Ta(110) on TiO2(101) (I41/amd) by r²SCAN+rVV10 → minimum atom–atom distance between film and substrate 1.96 angstrom, potential step due to the interface dipole -0.0247 eV
Ba2YTe3 (space group C2/m) by r²SCAN+rVV10 → Vzz at the Y nucleus 0.45 ×10²¹ V/m², ηQ(Y) 0.63
palmierite-type tribasic barium phosphate by r²SCAN → maximum phonon frequency 1113 cm-1, highest zone-center longitudinal optical phonon frequency 1113 cm-1, phonon band centre 410 cm-1, TD derived from the average phonon frequency 787 K, width of the largest phonon bandgap 322 cm-1, ZPVE 76.3 meV atom⁻¹
AgRhF5 (space group C2/c) by r²SCAN → E_f -1.59 eV/atom
AgNiScF6 (space group P-31c) by r²SCAN+U and HSE06 → highest polar LO phonon frequency 567 cm-1
Ca3Pd4Bi8 (space group Pbam) by r²SCAN+rVV10 → average QTAIM atomic volume of Ca 14.5 Å³, average QTAIM atomic volume of Pd 21.9 Å³, average QTAIM atomic volume of Bi 31.8 Å³
MoTiSe2Te2 (space group P2/m) by rVV10 → minimum optical phonon frequency ω_min at the Γ point (imaginary modes negative) 82.13 cm-1
Al5C3N (space group P63/mmc) by r²SCAN → heat capacity per unit mass at room temperature 0.802 J/g·K
ZrMoN2 (space group Pnma) by HSE (remark: without scattering by electrons; metallic, and in good metals electrons carry most of the heat; the lattice part leaves out scattering by electrons, so may be too high) → κph(300 K) along a from HSE06 Boltzmann transport calculations 6.06 W/(m·K), lattice thermal conductivity along the b axis at room temperature from the Boltzmann transport equation with HSE06 11.72 W/(m·K), BTE-predicted c-direction phonon thermal conductivity κph at room temperature in HSE06 6.18 W/(m·K), κL,avg (300 K, isotopically pure, BTE, HSE06) 8.45 W/(m·K), lattice thermal conductivity along the most conductive direction at room temperature from the Boltzmann transport equation with HSE06 11.72 W/(m·K)
Ce3PdPt2Sn3 (space group P-62m) by r²SCAN → DOS at the Fermi level 0.45 per eV per atom
FeInNpO6 (space group P42nm) by r²SCAN+U → magnetization M 0.67 μB per atom
SrMg2Sn (space group P4/nmm) by r²SCAN → bulk resistivity times mean free path along the axis where the product is largest 508 ×10⁻¹⁶ Ω m²
LaH3 (lanthanum(III) hydride) (space group Fm-3m) by r²SCAN → number of 5d electrons per lanthanum atom in filled states 1.8, centre of gravity of the occupied La 5d states with respect to the top of the valence band -5.08 eV, number of 4f electrons per lanthanum atom in filled states 0.2, centre of gravity of the occupied La 4f states with respect to the top of the valence band -3.69 eV, number of 1s electrons per hydrogen atom in filled states 1.1, centre of gravity of the occupied H 1s states with respect to the top of the valence band -4.87 eV
MnPtNi2 (space group P4/mmm) by r²SCAN → V/N 12.5 Å^3/atom
Hf7GaO (space group P3m1) by r²SCAN → density 12.83 g/cm^3, energy above the convex hull of competing phases 134 meV atom⁻¹, cohesive energy per atom 6.27 eV/atom, electronic density of states at the Fermi level N(EF) 0.60 per eV per atom
BaPt2Ga4 (space group Immm) by r²SCAN → unscreened Drude plasma frequency ħω_p 5.14 eV, minimum unscreened ħω_p over polarizations 4.03 eV, position of the lowest plasmon resonance 12.60 eV, plasmonic quality factor −ε1/ε2 at 633 nm 0.54, solar absorptivity of the opaque material 38 %, visible light transmission (VLT) through a 10 nm film 35 %
beta-Sr2SiO4 (space group P21/c), (10-1) surface, ending in 2 O over O, from the bulk band edges by HSE → surface ionisation energy 6.42 eV
La8AuGe5 (space group I-4) by r²SCAN (remark: metallic, and in good metals electrons carry most of the heat) → B/G 2.44, longitudinal elastic wave velocity (vl) 3.46 km/s, transverse acoustic velocity 1.78 km/s, mean sound speed 2.00 km/s, Debye temp. 193 K, amorphous limit of the lattice thermal conductivity 0.41 W/(m·K)
Pd9Au2Bi4 (space group P-3m1) by r²SCAN → unscreened Drude plasma frequency ħω_p 4.80 eV, minimum unscreened ħω_p over polarizations 3.51 eV, position of the lowest plasmon resonance 11.39 eV, plasmonic quality factor −ε1/ε2 at 633 nm 0.07, solar absorptivity of the opaque material 39 %, visible light transmission (VLT) through a 10 nm film 23 %
Sc3Au9Zn2 (space group Immm) by r²SCAN → unscreened Drude plasma frequency ħω_p 4.20 eV, minimum unscreened ħω_p over polarizations 3.70 eV, position of the lowest plasmon resonance 11.04 eV, plasmonic quality factor −ε1/ε2 at 633 nm 0.62, solar absorptivity of the opaque material 34 %, visible light transmission (VLT) through a 10 nm film 34 %
Ca2PdAg (space group P21/m) by r²SCAN → Vzz at the Pd nucleus 3.71 ×10²¹ V/m², ηQ(Pd) 0.44, unsigned quadrupole coupling constant (QCC) of Pd 59.3 MHz, highest NQR transition frequency for Pd 17.2 MHz, Vzz at the Ag nucleus 6.18 ×10²¹ V/m², ηQ(Ag) 0.81
PtCoO2(0001) on Sc2S3(001) by r²SCAN+rVV10 → minimum atom–atom distance between film and substrate 2.24 angstrom, potential step due to the interface dipole 0.766 eV
Sc4O (space group I41/amd) by r²SCAN+rVV10 → site magnetic moment (max.) 0.76 μB, saturation magnetization 0.00 T, abs((N_↑ − N_↓)/(N_↑ + N_↓)) at EF 0.00 %, ferromagnetic stabilization energy relative to the lowest competing magnetic order -151 meV per magnetic atom
CuTaO3 (space group Pnma) by r²SCAN with spin–orbit coupling (remark: The undoped crystal's own electrons and holes change the coefficient by 10 μV/K or more up to 10¹⁸ per cm³ at 600 K and up to 10²⁰ at 900 K, and the second set's often at heavier doping and lower temperature too. Those values, of which some even have their sign reversed, hang on the gap, and on giving electrons and holes the same relaxation time. r2SCAN usually makes a gap too narrow. HSE06 gives these bands a gap of 2.03 eV; The holes are so heavy that they may hop rather than move in bands, which the calculation assumes) → σ/τ (undoped, 600 K) 0.0062 ×10¹⁸ per Ω m s, σ/τ (undoped, 900 K) 0.20 ×10¹⁸ per Ω m s
HgSe (mercury(II) selenide) (space group Pnma) by r²SCAN+rVV10 → density 8.60 g/cm^3, energy above the convex hull of competing phases 38 meV atom⁻¹, cohesive energy per atom 1.94 eV/atom [experiment: HgSe (F-43m): cohesive energy 80 kcal/mol; HgSe (tiemannite, F-43m): density 8.266 g/cm³]
Sr4CuIn3 (space group Pmm2) by r²SCAN → Vzz at the Cu nucleus -7.14 ×10²¹ V/m², ηQ(Cu) 0.58, unsigned quadrupole coupling constant (QCC) of Cu 38.0 MHz, highest NQR transition frequency for Cu 20.0 MHz
LaScAu4Al2 (space group R-3m) by r²SCAN → unsigned quadrupole coupling constant (QCC) of Sc 0.880 MHz, highest NQR transition frequency for Sc 0.189 MHz, Vzz at the Al nucleus 1.85 ×10²¹ V/m², ηQ(Al) 0.00, unsigned quadrupole coupling constant (QCC) of Al 6.57 MHz, highest NQR transition frequency for Al 1.97 MHz
MnPtGe (space group P-6m2) by r²SCAN → Mn 3d projected DOS at the Fermi level (states/eV per Mn atom) 0.38, Pt 5d projected DOS at the Fermi level (states/eV per Pt atom) 0.18, Ge 4s projected DOS at the Fermi level (states/eV per Ge atom) 0.048, Ge 4p projected DOS at the Fermi level (states/eV per Ge atom) 0.28
Ti2Ta2Co (space group I4/mmm) by r²SCAN → DOS at EF with SOC 1.05 per eV per atom, cohesion energy calculated with SO coupling 5.88 eV/atom
C6H12N6O10Zn (space group P-1) by r²SCAN+rVV10 → maximum phonon frequency 3649 cm-1, highest zone-center longitudinal optical phonon frequency 3649 cm-1, phonon band centre 994 cm-1, TD derived from the average phonon frequency 1906 K, width of the largest phonon bandgap 1498 cm-1, ZPVE 184.8 meV atom⁻¹
orthorhombic zinc tin nitride (space group Pna21) by r²SCAN → high-frequency dielectric constant ε∞ 7.58, lattice contribution to the static dielectric constant 4.99, n 2.75, Δn 0.049, sub-bandgap reflectance 0.218, high-frequency polarizability α∞ 8.84 Å³ per formula unit
Heusler Rh2MnGe by r²SCAN → lattice vibrational free energy at 50 K 32 meV atom⁻¹, lattice vibrational free energy at 100 K 29 meV atom⁻¹, lattice vibrational free energy at 200 K 13 meV atom⁻¹, lattice vibrational free energy at 298 K -15 meV atom⁻¹, lattice vibrational free energy at 600 K -143 meV atom⁻¹, lattice vibrational free energy at 1000 K -371 meV atom⁻¹